First-principles data

Compound & Symmetry & Theory & Remark & Result \\
\hline
hexagonal RbMgF$_3$ & P6$_3$/mmc, no. 194 & r²SCAN & - & volume of the conventional unit cell (Z = 6) 417.3 Å³ \\
LuNb$_3$O$_6$ & P6$_3$/mcm, no. 193 & r2SCANh & - & unit cell volume (Z = 2) 248.0 Å³ \\
Hf$_3$PdCoAuAl$_3$ & P$\bar{6}$, no. 174 & PET-OMat-S (machine-learned potential) & - & unit cell volume 155.0 Å³; number of atoms in the cell 9 \\
WO3 & P21/c & r2SCAN+rVV10 & - & volume of the conventional unit cell (16 atoms) 203.8 Å³ \\
CuBS$_2$ & I$\bar{4}$2d, no. 122 & r²SCAN & - & volume of the conventional unit cell 224.8 Å³; number of formula units Z 4 \\
hcp Al & P6$_3$/mmc, no. 194 & MACE-MPA-0 (machine-learned potential) & - & unit cell volume 32.92 Å³; number of atoms in the cell 2 \\
PtS$_2$O$_8$ & C2/m, no. 12 & r2SCAN+D3(BJ) & doubtful: it relaxed to a cell whose proportions differ from the given one's by over 8% & unit cell volume 287.8 Å³; number of formula units Z 2 \\
L12 ScIn$_3$ & - & r²SCAN & - & unit cell volume (4 atoms) 90.87 Å³ \\
MgCd2Sn2Te5 & R-3m & r²SCAN & - & unit cell volume (hexagonal axes, 30 atoms) 882.7 Å³ \\
Mn7WO12 & Im-3 & r²SCAN & - & unit cell volume 404.8 Å³; number of formula units Z 2 \\
KH$_2$N & Cm, no. 8 & PET-OMat-S (machine-learned potential) & - & cell volume 115.0 Å³; number of atoms in the cell 8; volume per atom 14.38 Å³ \\
CaZn$_2$Si & R$\bar{3}$m, no. 166 & r²SCAN & - & unit-cell volume (hexagonal axes, Z = 3) 239.4 Å³; volume per atom 19.95 Å³ \\
BaCo2P2 & I4/mmm & r²SCAN & - & cell volume V 178.6 Å³; number of formula units Z 2 \\
BiSbTe$_2$Se$_2$ & Cm, no. 8 & r2SCAN+rVV10 & - & volume of the conventional unit cell (Z = 4) 747.8 Å³ \\
FeTiO3 & R3c & PET-OMat-S (machine-learned potential) & - & unit cell volume (hexagonal axes, Z = 6) 326.1 Å³ \\
WP2 & Cmc21 & PBE & - & unit cell volume 178.9 Å³; number of atoms in the cell 12 \\
NbTcSi & P$\bar{6}$2m, no. 189 & r²SCAN & - & cell volume V 132.8 Å³; number of atoms in the cell 9 \\
Au3NbS3Se & R3m & r²SCAN & - & volume of the unit cell (hexagonal axes, Z = 3) 629.1 Å³; volume per atom 26.21 Å³ \\
MgCr2O7 & C2 & PBE & - & unit cell volume (Z = 4) 1328 Å³; volume per atom 33.20 Å³ \\
hexagonal ThAu2F6 & #189 & r²SCAN & - & cell volume 132.8 Å³; number of formula units Z 1 \\
CdCl$_2$ & R$\bar{3}$m, no. 166 & PBE+D3(BJ) & - & conventional cell volume (hexagonal axes) 225.1 Å³; number of atoms in the cell 9 \\
BaSr$_2$La$_3$N$_3$O$_3$ & Cm, no. 8 & r²SCAN & - & volume of the unit cell (Z = 2) 450.2 Å³ \\
AgZn$_2$ & Cmcm, no. 63 & r²SCAN & - & unit cell volume (12 atoms) 180.7 Å³ \\
hexagonal InGaO$_3$ & - & rev-vdW-DF2 & - & volume of the unit cell 117.8 Å³; number of formula units Z 2 \\